Simulation summary

When GaPSe₂S₂ in P222, #16 is calculated with r2SCAN+rVV10, the unit cell volume is 321.1 Å³ and the number of atoms in the cell is 12. We ran DFT-r2SCAN on MgFeAg₂ in Pmma, #51 and found that its unit cell volume is 521.3 Å³, its number of atoms in the cell is 32 and its volume per atom is 16.29 Å³. We ran PBE0 on tetragonal Na3PS4 in P-421c and found that its unit cell volume (16 atoms) is 345.3 Å³. We ran DFT-PBEsol on CuMg₂GaS₄ in I4̄, #82 and found that its unit cell volume (16 atoms) is 325.3 Å³. When CdAt₂ in Fdd2, #43 is calculated with DFT-PBEsol, the unit cell volume is 1031 Å³ and the number of atoms in the cell is 24. We ran DFT-PBEsol on L12 NbRh₃ and found that its unit cell volume is 56.80 Å³ and its number of formula units Z is 1. When In₈Bi₇P in F4̄3m, #216 is calculated with DFT-PBEsol, the unit cell volume is 2317 Å³, the number of formula units Z is 4 and the volume per atom is 36.21 Å³. When Ti₂MoAl₂ in C2/m, #12 is calculated with AM05, the unit cell volume is 155.9 Å³ and the number of atoms in the cell is 10.